First-principles data

compound, space group, method, phonon cutoff energy [meV]
Hf4CN3, Pm-3m, r²SCAN, 79
CaAu4Cd2, I4/mmm, r²SCAN, 25
La12Ni6Zn, Im-3, r²SCAN, 20
L10 PtZn, -, r²SCAN, 27
Sc2AsS, R-3m, r²SCAN, 37
tantalum monoxide, Pm-3m, PBEsol + SOC, 80
SrIr2In2, I4/mmm, r²SCAN, 27
zirconium silicon sulfide, P4/nmm, r²SCAN, 49